First-principles data

compound; space group; functional; result
P6/mmm YGa2(10-11) on P63/m Si3N4(10-10); -; r²SCAN+rVV10; "shortest nearest-neighbour distance across the interface 2.13 Å; interface dipole (ID) -0.64 eV"
Cr3VW4; P4/mmm, tetragonal; DFT-r2SCAN; "reflectivity at 450 nm 57 %; reflectivity at 550 nm 57 %; reflectivity at 633 nm 57 %; reflectivity at 650 nm 57 %"